compound  space group  case  experimental value  theory  remark  calculated Eg [eV]
As2S2Se  R-3m, no. 166  -  As2S2Se (amorphous): optical gap 1.79 eV (298 K, photon energy where absorption coefficient is about 8 cm-1, optical transmission)  rVV10  -  0.57
IrRuCo  Cmcm, no. 63  -  -  HSE06  -  0.00
Zn2MgSr  R-3m, no. 166  (11-20) face, 9.2 Å thick film  -  TASK  -  0.00
ThTl3F7  Cmcm, no. 63  -  -  HSE06  -  4.08
Zn3Ge2Te5  R3m  -  -  HSE06  -  1.57
ZrY2N3  P-3m1, no. 164  -  -  HSE12s  -  0.00
HfPd  P21/m  -  -  optB86b-vdW  -  0.00
Sn2TiSe4Te2  C2/m  -  -  rev-vdW-DF2  doubtful: it relaxed to a cell whose proportions differ from the given one's by over 8%  0.00
BaP4Te2  Pnma, no. 62  -  -  HSE06  -  1.70
ThV4O12  I41/acd  -  -  HSE06  -  4.25
Ti6O13H2  C2/m, no. 12  -  -  HSE06  -  4.62
SnInZn3Se2  R-3m, no. 166  same cell size and shape as Ni3InSnSe2  -  HSE06  -  0.00